Computed values

We ran SevenNet-0+D3(BJ) (machine-learned potential) on Cs2PbF2Br4 (C2/m, #12) (remark: doubtful: it relaxed to a cell whose proportions differ from the given one's by over 8%) and found that its conventional cell volume is 599.4 Å³, its number of atoms in the cell is 18 and its volume per atom is 33.30 Å³.
When Y3Sc3FeSbP (Pm, #6) is calculated with LAK, the conventional cell volume is 211.5 Å³ and the number of formula units Z is 1.
When NaCl-type InSe is calculated with PBE, the conventional cell volume (8 atoms) is 208.0 Å³ and the volume per atom is 26.00 Å³.
When HfNbCSi (R3m, #160) is calculated with PBE, the conventional cell volume (hexagonal axes, 12 atoms) is 179.7 Å³.